{"formula": "Ir2U", "sg": "Fd-3m, cubic", "xc": "HSE03", "total spin moment [μB/formula unit]": 1.79}
{"formula": "In2Hg3Se6", "sg": "R3, rhombohedral", "xc": "r2SCAN+rVV10", "total spin moment [μB/formula unit]": 0.00}
{"formula": "NbTi15S32", "sg": "R-3m, rhombohedral", "xc": "r2SCANh", "total spin moment [μB/formula unit]": 0.00}
{"formula": "CuKO", "sg": "Cmcm, orthorhombic", "xc": "r2SCAN+U", "total spin moment [μB/formula unit]": 0.00}
{"formula": "CuFe2Zr", "sg": "Cmcm, orthorhombic", "xc": "r2SCAN", "total spin moment [μB/formula unit]": 4.2}
{"formula": "InS", "sg": "Pbca", "xc": "r2SCAN", "total spin moment [μB/formula unit]": 0.00}
{"formula": "V2CdO4", "sg": "Cmcm, orthorhombic", "xc": "LDA", "remark": "not the ground state", "total spin moment [μB/formula unit]": 0.64}
{"formula": "GaGe3N5", "sg": "P6_3/m, hexagonal", "xc": "r2SCAN", "total spin moment [μB/formula unit]": 0.00}
{"formula": "VZr2C2N", "sg": "I4/mmm, tetragonal", "xc": "BEEF-vdW", "remark": "another spin order may be lower", "total spin moment [μB/formula unit]": 1.19}
{"formula": "Ir2FeZn", "sg": "Fm-3m, cubic", "xc": "PBEsol", "total spin moment [μB/formula unit]": 4.12}
{"formula": "FePtSbO6", "sg": "P-31c", "xc": "r2SCAN+U", "total spin moment [μB/formula unit]": 0.00}
{"formula": "Hg4Pd5Y", "sg": "I4/mmm, tetragonal", "xc": "r2SCAN", "total spin moment [μB/formula unit]": 0.00}
{"formula": "Al2Ti4CO", "sg": "P-3m1, trigonal", "xc": "r2SCAN", "total spin moment [μB/formula unit]": 0.00}
{"formula": "Au3AgPd4V4", "sg": "C2, monoclinic", "xc": "r2SCAN", "remark": "another spin order may be lower", "total spin moment [μB/formula unit]": 5.33}
{"formula": "CoTc3", "sg": "Pmmn, orthorhombic", "xc": "r2SCAN", "total spin moment [μB/formula unit]": 0.00}
{"formula": "Na3Li2FeO4", "sg": "Pmn21", "xc": "PBE+U", "remark": "another spin order may be lower", "total spin moment [μB/formula unit]": 5.0}